We ran r2SCAN+rVV10 with HSE06 band edges on the point defect Zr_In in zinc-blende indium phosphide (defect formation energy minimized over growth conditions) (remark: further charges may be stable) and found that its defect formation energy with E_F halfway between the VBM and CBM is 1.77 eV. We ran WC on intermetallic TaNbAu₃ (space group Cmcm) and found that its density of states N(E) averaged over approximately E_F ± 0.2 eV is 0.664 states/eV per atom. When silver tungsten chloride (AgWCl₆) (space group P1̄) is calculated with r2SCAN+U+rVV10, the volume is 24 Å^3/atom. When yttrium cobalt telluride (Y₄CoTe) (space group Pnma) is calculated with r2SCAN meta-GGA, the volume is 26 Å^3/atom. We ran r2SCAN+rVV10 with HSE06 band edges on copper germanium telluride (010) [Imm2] on top of titanium trisulfide (001) [P2₁/m] (remark: this method failed a lab check: a barrier's change between two metals on one substrate) and found that its n-type SBH is 0.30 eV and its p-type SBH is 0.78 eV. When Ba2Ni (space group C2/m) is calculated with r2SCAN+rVV10, the enthalpy of formation is 0.0 eV atom⁻¹. When Zr3Cu4Si4 (space group Immm) is calculated with r2SCAN meta-GGA, the G-modulus is 92.5 GPa, the Young's modulus of elasticity is 232 GPa, the Poisson coefficient is 0.25, the mass per unit volume is 6.51 g cm⁻³, the bulk modulus −V(∂P/∂V) is 156 GPa and the universal elastic anisotropy (A_U) is 0.27. When a copper aluminum ditelluride (103) [I4̄2d]/silver aluminum selenide (103) [I4̄2d] stack, lattice match 3 is calculated with r2SCAN+rVV10, the interfacial separation energy per unit area is 1.37 J/m^2, the minimum atom–atom separation across the interface is 2.41 angstrom and the potential step due to the interface dipole is -0.25 eV.